Calculated properties

Crystal	Space group	System	Method	CO adsorption energy (HSE06) [eV]
Ba4Pd2HfO8	Immm	(001) surface, slab: large	the study of adsorption in HSE06 (starting from r²SCAN's structures)	-0.64